DFT results

1. hexagonal WAl5 (P6322, #182): DFT (r2SCAN) second-highest principal plasma energy divided by the highest 1, solar absorptivity of a planar surface 45 %, visible light transmittance of a film 200 nm thick 0.00 %, negative of the ratio of the real to the imaginary part of the permittivity at 555 nm 0.00, reflectance R at λ = 555 nm 56 %, polarization contrast in reflectance at 555 nm 15 points
2. cubic Co3Ni13 (Im-3m, #229): r2SCAN+rVV10 second-highest principal plasma energy divided by the highest 1, solar absorptivity of a planar surface 26 %, negative of the ratio of the real to the imaginary part of the permittivity at 800 nm 0.69, reflectance R at λ = 800 nm 73 %, polarization contrast in reflectance at 800 nm 0 points